Calculations on O8PdRbS2 (P-1) with r2SCAN yield a net magnetic moment of 0.08 μB/atom. Calculations on BiLa3Rh (Cmcm) with r2SCAN+rVV10 yield a net magnetic moment of 0.12 μB/atom. Calculations on AgBa4HgSbSn (R3m) with r2SCAN+rVV10 yield a net magnetic moment of 0.00 μB/atom. Calculations on CaFe4Sb12 (Im-3) with HSEsol (remark: in its own antiferromagnetic order) yield a net magnetic moment of 0.00 μB/atom. With optPBE-vdW, we obtain for HfSiV (P-62m) a net magnetic moment of 0.16 μB/atom. Calculations on Si2U (I41/amd) with r2SCAN+D4 yield a net magnetic moment of 0.80 μB/atom. Calculations on GdScS3 (Pnma) with BEEF-vdW (remark: in its own antiferromagnetic order) yield a net magnetic moment of 0.00 μB/atom. With r2SCAN+U, we obtain for Mn3Ta2O8 (I41/a) a net magnetic moment of 0.00 μB/atom. Calculations on Sc5As3 (Pnma) with r2SCAN yield a net magnetic moment of 0.00 μB/atom. With r2SCAN, we obtain for Ba2Pd6Si (Immm) a net magnetic moment of 0.00 μB/atom. Calculations on Ag2MnSe6V2 (C2/m) with r2SCAN yield a net magnetic moment of 0.64 μB/atom. Calculations on Al2MnNb6 (P-62m) with r2SCAN yield a net magnetic moment of 0.06 μB/atom. Calculations on As24Ba2Co7 (R-3) with LDA yield a net magnetic moment of 0.00 μB/atom. Calculations on Ca2Li3O6Os (C2/m) with r2SCAN yield a net magnetic moment of 0.00 μB/atom. Calculations on Sr2MnSnO6 (I4/m) with r2SCAN yield a net magnetic moment of 0.30 μB/atom. Calculations on B2N4Sr3 (P212121) with r2SCAN yield a net magnetic moment of 0.00 μB/atom. With HSE06+D3, we obtain for Cd2TiS4 (I-42m) a net magnetic moment of 0.00 μB/atom. Calculations on Sr2RuHgO6 (C2/m) with r2SCAN yield a net magnetic moment of 0.20 μB/atom. Calculations on BiSc3S6 (Fdd2) with r2SCAN+rVV10 yield a net magnetic moment of 0.00 μB/atom. Calculations on S2V (R3m) with HISS yield a net magnetic moment of 0.33 μB/atom. With r2SCAN, we obtain for B17Ir5Os12 (P3m1) a net magnetic moment of 0.00 μB/atom. Calculations on BCuF5 (P4/n) with r2SCAN yield a net magnetic moment of 0.00 μB/atom. With r2SCAN, we obtain for FeO6Tl3 (Cmc21) a net magnetic moment of 0.00 μB/atom. With r2SCAN, we obtain for As2MoTe2 (P3m1) a net magnetic moment of 0.00 μB/atom.